Computed values

When CaY3Zn2 (P4/mmm, #123) is calculated with r2SCAN meta-GGA, the Drude plasma frequency is 2.63 eV, the r.m.s. Fermi speed is 2.69 ×10⁵ m/s, the ρ·λ is 22.0 ×10⁻¹⁶ Ω m², the lowest Drude plasma frequency is 1.78 eV, the ωp,max is 2.97 eV and the product of bulk resistivity and mean free path (ρ0λ) along the optimal axis is 18.2 ×10⁻¹⁶ Ω m².
We ran r2SCAN meta-GGA on Hf2PdN (Cmcm, #63) and found that its N(EF) with SOC is 0.63 per eV per atom.
When a 2D sheet of SnP2O6F2 (P-3, #147) (2 layers) is calculated with HSEsol, the computed band-gap energy is 6.66 eV.
When TaVW6 (Cmmm, #65) is calculated with HSE06 hybrid DFT, the shear modulus (VRH average) is 133.4 GPa, the E_VRH is 348.6 GPa, the Voigt-Reuss-Hill Poisson ratio ν_VRH is 0.306, the polycrystalline longitudinal sound velocity is 5.204 km/s, the transverse wave speed cT in a polycrystalline solid is 2.749 km/s and the Debye temperature derived from elastic moduli is 365.5 K.
We ran r2SCAN meta-GGA on CdGa4P4Se (R3m, #160) (-0.5% uniaxial strain along [0001]) and found that its average lateral strain is 0.107 %.
When Ag2SiSe3 (P21/c, #14) is calculated with HSE06 hybrid DFT, the computed largest energy gap near the Fermi level is 1.719 eV and the computed HOMO-LUMO energy gap ΔEHL is 1.719 eV.
We ran PBEsol+SOC on TiPdCuAu (I-4m2, #119) and found that its density of electronic states g(E) within roughly 0.2 eV on either side of the Fermi level is 0.772 states/eV per atom, its largest local spin magnetic moment μ_spin is 0.296 Bohr magnetons and its largest orbital moment magnitude on any atom is 0.052 Bohr magnetons.
When BaNbO2N (P4mm, #99) (at 300 K) is calculated with r2SCAN meta-GGA, the lattice thermal conductivity along the a axis is 11 W/(m·K), the b-axis lattice thermal conductivity is 11 W/(m·K) and the κL,c is 7.5 W/(m·K).